tetragonal PbSi2Ge3 in I-4m2 was studied in PET-OMAD-S (machine-learned potential), where its volume of the conventional unit cell (Z = 2) equals 291.1 Å³.

Within DFT (PBEsol), VPd2Au in R-3m is found to have a volume of the conventional unit cell (hexagonal axes, Z = 3) of 177.4 Å³.

Within DFT (r2SCAN), BaAc2Cu2O6 in I4/mmm is found to have a volume of the conventional unit cell (22 atoms) of 323.6 Å³.

orthorhombic InGa2Sb2As in Imm2 was studied in PET-MAD-S 1.6 (machine-learned potential), where its volume of the conventional unit cell equals 344.7 Å³ and its number of formula units Z equals 2.

monoclinic ZrTiMo2S8 in Cm was studied in rVV10, where its volume of the conventional unit cell (24 atoms) equals 469.2 Å³ and its volume per atom equals 19.55 Å³.

Within DFT (LDA), orthorhombic GeSi3C4 in Pmm2 is found to have a volume of the conventional unit cell (8 atoms) of 87.37 Å³.

Within DFT (r2SCAN), rhombohedral Cs2RuTe3O12 in R-3m is found to have a volume of the conventional unit cell (hexagonal axes, Z = 3) of 794.3 Å³.

rhombohedral Cd5SeTe4 in R3m was studied in Stillinger-Weber (force field), where its volume of the conventional unit cell (hexagonal axes) equals 979.7 Å³ and its number of formula units Z equals 3.

Rh2VSn in I4/mmm was studied in OFR2, where its volume of the conventional unit cell equals 119.2 Å³ and its number of atoms in the cell equals 8.

Within MS0, tetragonal YFeGa in P4/nmm is found to have a volume of the conventional unit cell of 113.4 Å³ and a number of atoms in the cell of 6.

AuSe2 in P2/c was studied in optB86b-vdW, where its volume of the conventional unit cell (Z = 4) equals 267.6 Å³ and its volume per atom equals 22.30 Å³.

Within DFT (r2SCAN), orthorhombic Cu2PbS2Se in Imm2 is found to have a volume of the conventional unit cell (12 atoms) of 264.9 Å³.

monoclinic Sr2InIrO6 in C2/m was studied in DFT (r2SCAN), where its volume of the conventional unit cell equals 262.6 Å³ and its number of atoms in the cell equals 20.

Ta2MoLi in Fm-3m was studied in DFT (PBEsol), where its volume of the conventional unit cell equals 255.4 Å³ and its number of atoms in the cell equals 16.

tetragonal TlInBi2 in P4/mmm was studied in PET-MAD-S 1.6 (machine-learned potential), where its volume of the conventional unit cell (4 atoms) equals 123.8 Å³ and its volume per atom equals 30.96 Å³.

monoclinic NiMnI6 in C2/m was studied in r2SCAN+U+rVV10, where its volume of the conventional unit cell (16 atoms) equals 535.2 Å³.